Q: What does r2SCAN give for Sc2PtSi2 in P4/mbm?
A: The colour CIELAB (L*) is 73, the colour CIELAB (a*) is 0.00, the colour CIELAB (b*) is -2 and the colour CIELAB (C*) is 2.

Q: What does r2SCAN give for Ti4CN3 in R-3m?
A: The colour CIELAB (L*) is 61, the colour CIELAB (a*) is 13, the colour CIELAB (b*) is 3 and the colour CIELAB (C*) is 13.